| Formula | Symmetry | Functional | Result |
|---|---|---|---|
| Ga8Si | P2/c | r2SCAN | unit-cell volume (Z = 8) 1397 Å³ |
| CoNi | Pm-3m | r2SCAN+rVV10 | unit cell volume (2 atoms) 21.68 Å³ |